| compound | functional | CO coverage [ML] |
|---|---|---|
| Au3Pd/Os/Ir(111) at +0.8% strain, 90 °C | RPBE energies in a Boltzmann average over cells with 0 to 3 CO | 0.001 |